First-principles data

Compound  Space group  Method  Valence-band separation E_v1 − E_v2 [eV]
ZrW2O8  No. 31  r²SCAN  0.00
LaPmO2Br2  No. 99  r2SCAN+rVV10  0.00
K6SI2Cl2  No. 12  r2SCAN+rVV10  0.03
C16H10S2  No. 2  r2SCAN+rVV10  0.01
Ba3PdSn2O9  P-3m1  r²SCAN  0.00
PmP3O9  No. 9  r²SCAN  0.00
Ga2Al2Sb2O9  No. 55  r²SCAN  0.00
AlPSe4  No. 16  r2SCAN+rVV10  0.48